Crystal & Symmetry & Functional & S (undoped, 900 K) [μV K⁻¹] \\
\hline
PdSnS3 & C2/m & HSE06 with spin–orbit coupling & -526 \\